Formula, Space group, Method, Energy above the convex hull [meV per atom], E_coh [eV/atom], Electronic DOS g(EF) [per eV per atom], Sommerfeld constant without mass enhancement [mJ/(mol K²)], Mass density [g/cm3], Formation energy per atom including spin-orbit coupling [eV/atom]
Ca4Ag3Au, "P4/mmm, tetragonal", DFT (r2SCAN), 32, 2.96, 0.77, 14.48, 5.74, -0.416